1. AlGaN2(100) [Pmc2_1] [wurtzite (11-20)]/Ca3BN3(110) [P4/mmm] stack: r2SCAN+rVV10 separation work 1.82 J m-2, minimum atom–atom distance between film and substrate 1.98 Å, interface dipole 2.82 eV
2. rhombohedral ordered Mg0.5Zn0.5S (R3m): WC V/N 21 Å³/atom
3. GdTixGa1−xO3 (x = 0.5) (Pnma), disordered solid solution: r2SCAN+U site-averaged size of the atomic-sphere spin moment on gadolinium 6.84 μB, site-averaged size of the atomic-sphere spin moment on titanium 0.66 μB
4. monoclinic RbLiCd3O4 (Cm), uniaxial strain ε = +1% along [010]: HSE a-axis lattice constant 11.97 Å, b 3.718 Å, c-axis length 8.671 Å, crystal density 5.824 g/cc, average nearest-neighbour interatomic distance 2.181 Å, smallest first-neighbour distance of lithium 1.965 Å
5. Mn2CuSnGe (Pmma): r²SCAN worst-axis ρ0λ 42.9 ×10⁻¹⁶ Ω m²
6. orthorhombic SrBiO2Cl (Cmcm): r²SCAN average on-site IFC (Sr) 104 N/m, average on-site IFC (Bi) 271 N/m, average on-site IFC (O) 164 N/m, average on-site IFC (Cl) 27 N/m
7. orthorhombic CsPaOsO6 (Imma): r²SCAN Os-site μ_spin magnitude (incl. SOC) 0.49 μB
8. tetragonal ScPt5Al2 (I4/mmm): GGA-PBEsol lowest q = 0 optical phonon frequency ν_opt (minus sign if imaginary) 77.57 1/cm
9. InAlN2 (R3m), +1.6% biaxial strain in the (10-10) plane, other dimensions held: PBEsol+D3 E_strain 7.928 meV per atom, average in-plane stress (tensile positive) 5.890 GPa
10. monoclinic HgN3 (mercury(I) azide) (P2_1/c): revM06 calculated energy band gap 4.7 eV
11. rhombohedral Yb2PI (R-3m): r2SCAN+rVV10 centroid of the occupied I 5p PDOS (EF = 0) -5.57 eV
12. InGa3P2As2 (Amm2), S substituting for As, 1 in 8: HSE calculated largest spacing between adjacent energy levels near the Fermi level 1.127 eV, calculated electronic gap between occupied and empty levels 0.000 eV
13. orthorhombic Fr2Pd3US6 (Fmmm): r2SCAN+rVV10 heat of formation -1.1 eV atom⁻¹
14. orthorhombic ZrGaGe (Cmcm): r²SCAN shear modulus of elasticity 74.3 GPa, modulus of elasticity in tension 183 GPa, Poisson coefficient 0.23, crystal density 7.11 g/cc, B 109 GPa, universal anisotropic index 0.61
15. tetragonal Sr4Sn2N (I4_1/amd): r²SCAN heat of formation -0.7 eV atom⁻¹
16. tetragonal AgIn2AsS2 (I-4m2), point defect O_As, at the defect's most favorable μ limit: r2SCAN+rVV10 with HSE06 band edges (remark: further charges may be stable) formation energy E_f of the defect with charge +1 for a Fermi level at the top of the valence band 0.90 eV, formation energy E_f of the defect with charge 0 for a Fermi level at the top of the valence band 1.64 eV, formation energy E_f of the defect with charge -1 for a Fermi level at the top of the valence band 2.33 eV
17. monoclinic AgAuP3 (C2/m): r²SCAN C44 37.4 GPa, C55 34.9 GPa, C66 6.5 GPa, C15 -37.4 GPa, C25 0.1 GPa, C35 -10.0 GPa
18. NiSb(10-10) [P6_3/mmc]/C(110) [Fd-3m] stack, lattice match 4: r2SCAN+rVV10 minimum atom–atom distance between film and substrate 2.15 Å
19. Na2Al2S3Se (C2): r²SCAN ⟨d⟩ from the Na site to its 4 NNs 2.813 Å
20. trigonal Cs3Br2I (P-3m1): HSE V/N 53 Å³/atom
21. orthorhombic AgCuS (copper silver sulfide) (Pnma), point defect Mg_Cu: r2SCAN with HSE06 band edges (remark: further charges may be stable) charge-state transition level (+/-) referenced to the VBM 1.08 eV, charge-state transition level (+/-) under the CBM 0.14 eV
22. delafossite copper(I) ferrite (R-3m), calculated at 300 K: r2SCAN+U frequency ω at which the normalized cumulative κL reaches 50% 65 1/cm, frequency ω at which the normalized cumulative κL reaches 90% 189 1/cm
23. full-Heusler Ba2AuSb: HSE B0 33 GPa
24. tetragonal Cr4RuIr3 (I4/mmm): r2SCAN with spin–orbit coupling μ_orb of Cr (spins ∥ c) 0.009 μB, orbital moment μL of Cr for spins parallel to the a axis 0.030 μB
25. tetragonal Nb2VSb (P4_2/mmc): r²SCAN shortest V–V bond length 2.58 Å, shortest Nb–Nb bond length 2.60 Å, dNN(Nb–Sb) 2.89 Å
26. SnSe(010) [Cmcm]/ZnTe(110) [F-43m] interface, lattice match 2: r2SCAN+rVV10 with HSE06 band edges VBO (film relative to the substrate) 0.727 eV, CBO (film relative to the substrate) -0.818 eV
27. cubic MgNi2Sb (Fm-3m): MS2 average DOS within approximately ±0.2 eV of the Fermi level 0.405 states/eV per atom, average band velocity magnitude at EF 6.514 10⁵ m/s
28. Sr3Cr2S8 (R-3m): PBEsol+DMFT largest paramagnetic-state d-shell local moment at long times 1.039 μB, maximum instantaneous local moment of a d shell 2.080 μB, quasiparticle mass enhancement factor m*/mb 1.978
29. (100)-oriented cubic K2NaMoF6 surface (Fm-3m), half a layer of K2F2 termination above NaMoF4, from the bulk band edges: r2SCAN+U surface IP 4.3 eV
30. monoclinic YB5O9 (yttrium pentaborate) (P2_1/c): r²SCAN Y 4d PDOS per atom integrated over occupied states 1.0, VBM-referenced center of mass of the occupied Y 4d partial DOS -2.86 eV, B 2p PDOS per atom integrated over occupied states 1.1, VBM-referenced center of mass of the occupied B 2p partial DOS -5.27 eV, O 2p PDOS per atom integrated over occupied states 4.9, VBM-referenced center of mass of the occupied O 2p partial DOS -3.20 eV
31. tetragonal BaCu2Zn9 (I4_1/amd): r²SCAN L* value 87, a* (CIELAB colour) -1, CIELAB b* 2, chroma in the CIE L*a*b* colour space 2
32. monoclinic RbPb2CeCl8 (P2/m): r2SCAN+U Ce local moment 0.99 μB